DFT results

At the rev-vdW-DF2 level, ytterbium hexaboride (YbB6) (Pm-3m) shows a magnetization M of 0.0 μB/atom.

At the r2SCAN+U level, BiNiRhO6 (P42nm) shows a magnetization M of 0.0 μB/atom.

According to r2SCAN, RaCo2P2 (I4/mmm) has a magnetization M of 0.2 μB/atom.

At the r2SCAN level, NaPt4CdSi2 (I4/mmm) shows a magnetization M of 0.0 μB/atom.

According to r2SCAN, V2Se3 (P1) has a magnetization M of 0.8 μB/atom.

At the PBEsol level, Ti2GaAl4Ge (Cmmm) shows a magnetization M of 0.0 μB/atom.

According to r2SCAN, Co2RhPt (I4/mmm) has a magnetization M of 1.4 μB/atom.

At the r2SCAN level, InGa2Ge3 (R3m) shows a magnetization M of 0.0 μB/atom.

According to vdW-DF-cx, BaCrNiAs2 (I-4m2) (under 8 GPa) has a magnetization M of 0.4 μB/atom.

At the r2SCAN+U+rVV10 level, CsTlV2Br8 (R-3) shows a magnetization M of 0.3 μB/atom.

According to r2SCAN, Zr4MnRu3 (P4/mmm) has a magnetization M of 0.3 μB/atom.

At the r2SCAN+U level, InPuO4 (Cmmm) shows a magnetization M of 0.0 μB/atom.